MACE-MPA-0 (machine-learned potential) predicts that orthorhombic Ru2LaKO6 [#38] (+3.6% (001) biaxial strain) (remark: without LO-TO splitting) has a highest phonon wavenumber at q = 0 (without LO–TO splitting) of 497 cm-1. LDA predicts that delafossite AlCuO2 [#166] (-2% (0001) biaxial strain) has an energy relative to the unstrained structure of 9.287 meV per atom and a mean in-plane stress (negative in compression) of -8.073 GPa. PBE gives trigonal ZrBeN2 [#156] a magnetic moment per atom of 0.0 μB per atom. MEAM (force field) predicts that cubic Pt [#225] (uniaxially strained by +4.5% along [110], zero transverse strain) has an energy relative to the unstrained structure of 30.44 meV per atom and a uniaxial stress (+ tensile, − compressive) of 13.19 GPa. MS2 predicts that tetragonal BiMgTl [#129] (remark: doubtful: the gap is so narrow that the bands may be crossed or inverted) has a computed lowest direct bandgap of 0.392 eV. r²SCAN+rVV10 gives rhombohedral WTaLiO6 [#146] a magnetic moment per atom of 0.0 μB per atom. r2SCAN predicts that NeTl2Ca3O4 [P-3m1] has a formation energy of -2.1 eV per atom. r²SCAN+rVV10 gives tetragonal NaF [#132] a computed lowest direct bandgap of 6.31 eV. Experimentally, NaF (NaCl structure, Fm-3m) has a band gap of 11.6 eV.